DFT results

| crystal | symmetry | system | method | remark | result |
|---|---|---|---|---|---|
| zinc-blende InP | F-43m | Mg on In's site next to Mg on In's site | HSE06 | the host may rearrange around Mg_In–Mg_In(0) | magnetic moment (q = 0) 0 μ_B |
| tetragonal CuGeAs2 | I-42d | - | r2SCAN | - | ε2 at 0.5 eV excluding the intraband (Drude) term 22; ε2 at 0.75 eV excluding the intraband (Drude) term 19; ε2 at 1 eV excluding the intraband (Drude) term 17; ε2 at 1.25 eV excluding the intraband (Drude) term 12; ε2 at 1.5 eV excluding the intraband (Drude) term 8.5; ε2 at 2 eV excluding the intraband (Drude) term 6.3 |
| YMnF6 | Fm-3m | - | r2SCAN+rVV10 | - | formation energy per atom -3.6 eV per atom |
| monoclinic TaS4 | C2/c | (010) surface, S-terminated, with 2 S beneath, from the bulk band edges | r2SCAN+rVV10 | - | valence band maximum below the vacuum level 4.3 eV |
| NbB4 | P63/mmc | - | PBEsol | - | bulk modulus B0 259 GPa |
| orthorhombic Ru3NiP2 | Pmc21 | - | r2SCAN | - | formation energy per atom -0.4 eV per atom |
| Ba3Sn4Ge2 | C2/m | - | r2SCAN | - | 450 nm reflectance 50 %; 550 nm reflectance 48 %; 633 nm reflectance 47 %; 650 nm reflectance 47 % |
| FeSi2(010) with a ZrSi(001) overlayer | - | - | r2SCAN+rVV10 | this method failed a lab check: work of separation | W_sep 2.23 J/m2 |